Simulation summary

Task: estimate the PBEsol result for Ta3VSe10 in Amm2.
Answer: unit cell volume 872.5 Å³ and number of formula units Z 2

Task: estimate the r²SCAN result for Sr3Ca3Si10 in C2.
Answer: unit cell volume 736.4 Å³, number of formula units Z 2 and volume per atom 23.01 Å³